DFT results

At the DFT (PBE) level, HfWO4 (Pc) shows a unit cell volume (12 atoms) of 133.7 Å³.

At the DFT (LDA) level, Al3Ga5N3Sb4As (P3m1) shows a unit cell volume (Z = 1) of 321.9 Å³.

At the r²SCAN+SOC level, the hafnium zirconium tungsten nitride HfZr3W4N4 (I4mm) shows a unit cell volume of 322.8 Å³ and a number of atoms in the cell of 24.

According to DFT (PBE), CuAu-ordered Ga2AsP has a unit cell volume (4 atoms) of 89.16 Å³.

According to r²SCAN+rVV10, the zinc titanium niobium oxide ZnTiNb2O8 (P2) has a unit cell volume of 131.3 Å³ and a number of atoms in the cell of 12.

According to DFT (PBEsol), ZrVTi2Si4 (Pmmm) has a unit cell volume (Z = 1) of 117.4 Å³.

According to MACE-MPA-0 (machine-learned potential), the gallium aluminum oxide Ga3AlO6 (Cmc2_1) has a unit cell volume of 432.6 Å³ and a number of atoms in the cell of 40.

At the DFT (r2SCAN) level, Fe2MnGa (Immm) shows a unit cell volume of 102.3 Å³ and a number of atoms in the cell of 8.

According to DFT (PBEsol), In2TlCsICl3 (Pm) has a unit cell volume (Z = 1) of 289.5 Å³.

At the DFT (LDA) level, AlB7P8 (Imm2) shows a unit cell volume of 522.6 Å³ and a number of atoms in the cell of 32.

At the r²SCAN+U level, the strontium calcium manganese oxide Sr3Ca5Mn8O21 (P1) shows a unit cell volume (Z = 1) of 445.9 Å³.

According to rev-vdW-DF2, ZrS2IBr (P-1) has a unit cell volume (Z = 2) of 283.8 Å³.